Calculated properties

Cd3Zr in P4/mmm was studied in PBEsol, where its cell volume equals 81.46 Å³ and its number of atoms in the cell equals 4.